DFT results

crystal, space group, case, method, formation enthalpy [eV atom⁻¹]
MgHfPt2, Fm-3m, -, DFT-r2SCAN, -1.06
CdI3, Pmmn, -, r²SCAN+D4, -0.48
ZrKSe2, R-3m, -, DFT-r2SCAN, -1.57
BeIrOsThSi, P2_1/m, without spin polarization, DFT-r2SCAN, -0.78
AgW3, Cmmm, -, SevenNet-0 (machine-learned potential), 0.36
Ba2SeCl2, I4/mmm, -, r²SCAN+rVV10, -2.62
BiMnRb, P4/nmm, -, r²SCAN+rVV10, -0.38
Al6CoEu2, Fm-3m, -, DFT-PBE, -0.40